Calculated properties

formula, symmetry, system, theory, result
ordered Rb₀.₅Li₀.₅NO₃, R3̄, (101̄4) face, DFT-r2SCAN, surface formation energy 0.12 J m-2
spinel Cu₂GeO₄, -, "(110) face, outermost layer a half-occupied layer of Cu₂O₄, subsurface Ge, Cu₂O₄, Ge, Cu₂O₄, Ge and Cu₂O₄, from the bulk band edges", DFT-HSE06, conduction band minimum below the vacuum level 4.80 eV